{"formula": "ordered Ga0.75Al0.25Sb", "sg": "P-43m", "xc": "G0W0@r²SCAN, with spin-orbit coupling where it matters, at 300 K", "G0W0 hole density-of-states effective mass [mₑ]": 0.50}